Simulation summary

| formula | space group | method | result | expt. |
|---|---|---|---|---|
| Zr2GaSi2 | C2/c | r2SCAN meta-GGA | density 6.033 g/cc; ⟨dNN⟩ 2.589 Å; lattice parameter a 9.258 Å; b-axis length 5.252 Å; unit cell dimension c 7.250 Å; lattice parameter β (conventional cell) 105.7 ° | - |
| In2WO4 | P-3m1 | r²SCAN+U | density 5.86 g/cc | - |
| MnPdGa | I4mm, #107 | r2SCAN meta-GGA | density 8.54 g/cc; E_coh 3.83 eV atom⁻¹; density of states at the Fermi level 0.262 per eV per atom | - |
| CaSnSSe | Pmm2, #25 | HSE06 hybrid DFT | density 4.355 g/cc; ⟨dNN⟩ 2.841 Å; lattice parameter a 4.142 Å; b-axis length 5.885 Å; unit cell dimension c 4.220 Å; average distance from the Ca site to its 6 nearest neighbors 2.954 Å | - |
| ordered Mg0.4Cd0.2Zn0.4S | Cmc21, #36 | r2SCAN meta-GGA | density 3.43 g/cc; formation energy ΔEcp relative to the most competing phases 17 meV atom⁻¹; E_coh 3.43 eV atom⁻¹ | - |
| PtSnO | P-1 | r²SCAN+rVV10 | density 11.96 g/cc; formation energy ΔEcp relative to the most competing phases 78 meV atom⁻¹; density of states at the Fermi level 0.19 per eV per atom | - |
| Sc16OsW15N48 | P1 | r2SCAN meta-GGA | density 7.78 g/cc; E_coh 6.33 eV atom⁻¹ | - |
| platinum(IV) oxide | P-31m, #162 | r2SCAN meta-GGA | density 11.76 g/cc; E_coh 4.31 eV atom⁻¹ | PtO2 (phase not stated): density = 10.2 g/cm³ (298 K) |